Simulation summary

When LaPS3Se [I4_1cd] is calculated with r2SCAN+rVV10, the unit cell volume is 2437 Å³, the number of atoms in the cell is 96 and the volume per atom is 25.39 Å³.

When Ru3Rh [P-6m2] is calculated with DFT (PBE), the unit cell volume (4 atoms) is 55.38 Å³ and the volume per atom is 13.85 Å³.

We ran DFT (r2SCAN) on lanthanum manganese ruthenium phosphide (LaMnRuP2) [I-4m2] and found that its unit cell volume is 177.0 Å³, its number of formula units Z is 2 and its volume per atom is 17.70 Å³.

We ran r2SCAN+rVV10 on Pr3SnTe2 [C2/c] and found that its unit cell volume is 791.5 Å³ and its number of atoms in the cell is 24.

When gold(I) iodide [C2/m] is calculated with DFT-LDA, the unit cell volume is 259.1 Å³ and the number of formula units Z is 4.

When lanthanum lutetium yttrium oxide (LaLuY2O6) [P3m1] is calculated with MACE-MPA-0 (machine-learned potential), the unit cell volume is 142.2 Å³ and the number of atoms in the cell is 10.

When hexagonal gadolinium oxysulfide is calculated with hybrid DFT (HSE06), the unit cell volume (Z = 1) is 85.77 Å³.

We ran r2SCAN+rVV10 on As5RuSi2Sn [P2_1/c] and found that its unit cell volume is 1482 Å³ and its number of formula units Z is 8.

When C12H24N2Se2 [P-1] is calculated with r2SCAN+D3(BJ), the unit cell volume (Z = 1) is 364.8 Å³.

We ran DFT (PBEsol) on platinum boride (Pt5B2) [C2/c] and found that its unit cell volume is 369.5 Å³ and its number of atoms in the cell is 28.

We ran DFT (PBE) on HfRu2N3 [P-3m1] and found that its unit cell volume is 62.17 Å³ and its number of formula units Z is 1.

When Ca3Cd2O5 [Immm] is calculated with r2SCAN+rVV10, the unit cell volume is 265.8 Å³ and the number of atoms in the cell is 20.

We ran DFT (r2SCAN) on TeSe2 [C2] and found that its unit cell volume is 186.5 Å³, its number of formula units Z is 2 and its volume per atom is 31.08 Å³.

When S5Se2Zn7 [I-4m2] is calculated with SevenNet-l3i5+D3(BJ) (machine-learned potential), the unit cell volume is 571.5 Å³ and the number of atoms in the cell is 28.

When SrCaZr2O6 [Pmc21] is calculated with DFT (r2SCAN), the unit cell volume is 268.0 Å³ and the number of atoms in the cell is 20.

We ran DFT (r2SCAN) on RuPt2Au [P4/mmm] and found that its unit cell volume (Z = 1) is 61.58 Å³.

When ZrInZn2 intermetallic [I-4m2] is calculated with HISS, the unit cell volume (8 atoms) is 151.3 Å³.

When In6PSb5 [P3m1] is calculated with DFT (r2SCAN), the unit cell volume (Z = 1) is 403.2 Å³.

We ran HISS on RbNaRhF6 [P312] and found that its unit cell volume (9 atoms) is 165.5 Å³.

When Ge3S2SnTe2 [P4/mmm] is calculated with DFT (PBEsol), the unit cell volume is 193.5 Å³ and the number of formula units Z is 1.

When IrMgRh2YZn [Cm] is calculated with DFT (r2SCAN), the unit cell volume (Z = 2) is 200.9 Å³ and the volume per atom is 16.74 Å³.

When rubidium actinium bromide (Rb3AcBr6) [P2_1/c] is calculated with r2SCAN+rVV10, the unit cell volume (Z = 2) is 815.4 Å³.

We ran DFT-LDA on Sn3C2Ge [P3m1] and found that its unit cell volume (6 atoms) is 111.9 Å³ and its volume per atom is 18.65 Å³.

We ran DFT (r2SCAN) on zirconium oxide (Zr4O) [R-3] and found that its unit cell volume (hexagonal axes, 45 atoms) is 860.8 Å³.

When CFO3Y [P-62m] is calculated with DFT (r2SCAN), the unit cell volume (18 atoms) is 194.6 Å³ and the volume per atom is 10.81 Å³.

We ran SevenNet-0 (machine-learned potential) on Ca3Ag2Zn7 intermetallic [R-3m] and found that its unit cell volume (hexagonal axes, Z = 3) is 708.7 Å³ and its volume per atom is 19.69 Å³.

We ran r2SCAN+rVV10 on LaY3Bi4 intermetallic [Cmmm] and found that its unit cell volume (16 atoms) is 519.2 Å³.

When lithium cadmium ruthenium fluoride (LiCdRuF6) [P-31c] is calculated with DFT (r2SCAN), the unit cell volume (18 atoms) is 223.6 Å³ and the volume per atom is 12.42 Å³.

We ran hybrid DFT (HSE06) on Na3SSe3Ta [Cm] and found that its unit cell volume (16 atoms) is 503.2 Å³.

We ran DFT (r2SCAN) on Pt2CuIn [P4/mmm] and found that its unit cell volume is 61.64 Å³ and its number of formula units Z is 1.

When CuGeN4Sc2 [P-6m2] is calculated with DFT (PBEsol), the unit cell volume (8 atoms) is 96.30 Å³.

When titanium vanadium carbide (Ti4V2C3) [P31m] is calculated with SCAN, the unit cell volume is 109.7 Å³ and the number of atoms in the cell is 9.